r2SCAN+rVV10 gives CrMnAsF (space group P4/nmm) (remark: the magnetic order is undecided) a net magnetization of 0.00 μ_B/atom.
r2SCAN with HSE06 band edges predicts that N on O's site in Cu2O (space group Pn-3m) has a trap level Et − Ev (0/-1) of 0.25 eV and a trap depth Ec − Et (0/-1) of 1.78 eV.
MACE-MPA-0 (machine-learned potential) gives SrGa3Al (space group I4mm) a c44 of 22.22 GPa, a highest Gamma-point phonon wavenumber of the calculated cell of 277.2 cm^-1, a Poisson's ratio from the Hill-averaged bulk and shear moduli of 0.298, a polycrystalline longitudinal sound velocity of 3.744 km/s, a shear sound speed (polycrystalline) of 2.007 km/s and a ΘD (elastic) of 238.3 K.
r²SCAN gives rhombohedral Sc8P3Te4S (space group R-3m) a bulk modulus of 83 GPa.